Crystal	Space group	Method	Result
lutetium monotelluride	P6<sub>3</sub>/mmc	r2SCAN+rVV10	shear modulus G 31 GPa; Young's modulus (Y) 82 GPa
Mo6 S8 Sb1	R-3	r2SCAN	reflectance at 450 nm 46 %; reflectance at 550 nm 44 %; reflectance at 633 nm 41 %; reflectance at 650 nm 40 %